Computed values

Ba(BF4)2 (#12), point defect Vac_B, optimal growth conditions for forming the defect
functional: r2SCAN with HSE06 band edges
formation energy with Fermi level in mid gap: 1.01 eV